{"compound": "TaAl2", "space_group": "Fddd", "method": "HSE06", "unit cell volume (Z = 8) [Å³]": 398.8, "volume per atom [Å³]": 16.62}
{"compound": "Ni-In compound NiIn2", "space_group": "No. 140", "method": "PET-OMat-S (machine-learned potential)", "unit cell volume [Å³]": 228.5, "number of formula units Z": 4}